Computed values

r2SCAN+rVV10 gives Pnma PdSi(111) on I-43d Th3Sb4(110) a shortest nearest-neighbor distance across the interface of 2.65 Å and an interface dipole of 0.11 eV.
r2SCAN+rVV10 gives SrRhGe (P4/nmm) a stiffness matrix element C11 of 125 GPa, a stiffness matrix element C12 of 44.5 GPa, a stiffness matrix element C13 of 20.6 GPa, a stiffness matrix element C33 of 23.6 GPa, a stiffness matrix element C44 of 24.3 GPa and a stiffness matrix element C66 of 67.4 GPa.
r2SCAN with HSE06 band edges predicts that N on Se's site in HgBeSe2 (Pna21) (site 4a at 0.05 0.6 0.67) has a (+1/-1) defect level above the top of the valence band of 0.24 eV and a (+1/-1) defect level below the bottom of the conduction band of 1.68 eV.
DFT (r2SCAN) gives Zr4FePd (P4/mcc) a Pd-site Vzz of -7.48 ×10²¹ V/m², a palladium electric field gradient (EFG) asymmetry parameter of 0.43, an absolute value of the nuclear quadrupole coupling constant of palladium of 119 MHz and a highest-frequency Pd NQR line of 34.6 MHz.
DFT (r2SCAN) predicts that K5TcO4F2 (Amm2) has a distance to the convex hull of 5 meV/atom, a cohesive energy (E_coh) of 4.09 eV per atom and a D_calc of 2.80 g/cc.
r2SCAN with HSE06 band edges gives a substitutional nitrogen impurity at the oxygen site in gamma-bismuth tungsten oxide (site 4a at 0.23 0.27 0.85, in the growth that favours it most) (remark: further charges may be stable) an E_f(q = +3, EF = E_VBM) of -0.30 eV, an E_f(q = +2, EF = E_VBM) of 0.27 eV, an E_f(q = +1, EF = E_VBM) of 1.68 eV, an E_f(q = 0, EF = E_VBM) of 3.19 eV and an E_f(q = -1, EF = E_VBM) of 4.31 eV.
DFT (r2SCAN) predicts that MgCo2Mn2O8 (Imm2) has a D_calc of 4.80 g/cc, an energy above the lowest-energy combination of other phases of 23 meV/atom and a cohesive energy (E_coh) of 4.98 eV per atom.
DFT (r2SCAN) gives U2CoC2H (Immm) a DOS at the Fermi level of 0.79 per eV per atom.
DFT (r2SCAN) predicts that WPdPt2 (P4/mmm) has a reflectivity for light of wavelength 450 nm of 64 %, a reflectivity for light of wavelength 550 nm of 64 %, a reflectivity for light of wavelength 633 nm of 62 % and a reflectivity for light of wavelength 650 nm of 62 %.
DFT-PBEsol gives ZrNb5 (Cmmm) (remark: doubtful) a λ of 1.731 and an electronic mean free path ℓ at room temperature of 1.369 nm.
r2SCAN + spin-orbit coupling predicts that mobile electrons in Cu2GaAlTe4 (I-42m) (remark: The undoped crystal's own electrons and holes change the coefficient by 10 μV/K or more up to 10¹⁸ per cm³ at 600 K and up to 10¹⁹ at 900 K, and the second set's often at heavier doping and lower temperature too. Those values hang on the gap, and on giving electrons and holes the same relaxation time. r2SCAN usually makes a gap too narrow. HSE06 gives these bands a gap of 0.88 eV) has a thermopower S with 1e+18 carriers/cm³ at room temperature of -360 μV/K, a thermopower S with 1e+19 carriers/cm³ at room temperature of -176 μV/K and a thermopower S with 1e+20 carriers/cm³ at room temperature of -59 μV/K.
r2SCAN+rVV10 gives CuAlSnSe4 (I-4) a me* in the ab plane of 0.18 m_0 and an effective mass of electrons along the crystallographic c axis of 0.27 m_0.
DFT (r2SCAN) gives LaIn(AsO4)2 (I-4) a stiffness matrix element C16 of 17.0 GPa.
DFT (r2SCAN) gives Ag2Ga2STe3 (C2) (at 4.5 GPa) a volume per atom of 26 Å^3/atom.
r2SCAN+U+rVV10 predicts that CsTlNiBr4 (P21/m) has a distance to the convex hull of 63 meV/atom, a D_calc of 5.11 g/cc and a ΔHf (incl. SOC) of -1.089 eV per atom.
DFT-PBEsol predicts that CsRhSe2 (R3m) has an electron band mass of 0.37 m_0.